crystal; space group; system; method; result
tetragonal NiPtAuZn; P4/mmm, tetragonal; ferromagnetically ordered; r2SCAN; total magnetic moment per atom 0.16 μB/atom
MgZnSe2; P-4m2; Zn 2p3/2 core level; HSE06; binding energy below the valence band edge 1017.98 eV